Calculated properties

Task: estimate the r2SCAN result for tetragonal HfTaSi$_{2}$As$_{2}$ (space group No. 99).
Answer: G-modulus 97.2 GPa, elastic modulus 240 GPa, Poisson's coefficient ν 0.23, mass density 9.30 g/cc, bulk modulus under hydrostatic loading 150 GPa and universal anisotropy index A^U 0.29

Task: estimate the r2SCAN+rVV10 with HSE06 band edges result for a Zr-site vacancy in 1T-ZrS$_{2}$ (remark: further charges may be stable).
Answer: emission FWHM at 300 K for electron capture in charge state -1 0.31 eV

Q: What does PBEsol give for tetragonal WO$_{3}$ (tungsten oxide) (space group No. 113)?
A: The lattice parameter a is 7.596 Å, the c lattice constant is 3.870 Å, the mass density is 6.897 g/cc and the mean nearest-neighbour (NN) spacing is 1.808 Å.
As measured, WO3 (P21/c) has a density of 7.16 g/cm³ (crystalline, approximate).

Task: estimate the HSE06 with spin–orbit coupling result for tetragonal TlAgI$_{2}$ (thallium silver iodide) (space group No. 140).
Answer: intrinsic Seebeck coefficient at 900 K with DOS scattering -651 μV/K

Q: What does r2SCAN+D3(BJ) give for orthorhombic K$_{2}$NaLiSSe (space group No. 25) (under biaxial strain of -0.5% in the (100) plane)?
A: The min. optical phonon freq. at Γ (imag. as negative) is 83.96 1/cm, the average high-frequency dielectric constant is 3.475 and the zero-frequency electronic refractive index (directional average) is 1.864.

Task: estimate the PBEsol+DMFT result for FeNi2Te4 (space group C2/m) (-0.5% biaxial strain in the (100) plane).
Answer: long-time d-shell moment in the paramagnet (maximum over sites) 0.520 Bohr magnetons, largest instantaneous d-shell moment m$_{inst}$ 1.737 Bohr magnetons and quasiparticle mass renormalisation 1.410

Task: estimate the r2SCAN result for orthorhombic Ni-Rh-Ga compound NiRh$_{4}$Ga$_{3}$ (space group No. 47).
Answer: ε$_{2}$^inter(3 eV) 15 and ε$_{2}$^inter(5 eV) 5.5

Q: What does r2SCAN+rVV10 give for Ti$_{3}$AlC$_{2}$ MAX phase?
A: The E$_{p}$,mid/E$_{p}$,max of the three principal plasma energies is 1, the planar-surface α$_{s}$ is 49 %, the visible light transmission (VLT) at 10 nm film thickness is 27 %, the −ε$_{1}$/ε$_{2}$ at 633 nm is 0.00, the R(633 nm) is 47 % and the polarised reflectance contrast ΔR at 633 nm is 15 points.